Simulation summary

- WVSi2 (P-6m2): LDA volume 13.5 Å³/atom
- Ni1.5Nb1.5P (I-4), random solid solution: r²SCAN (remark: The cell didn't keep the structure that is given, since its atoms moved up to 1.6 Å from their sites, so its values are those of a distorted form) volume 13.8 Å³/atom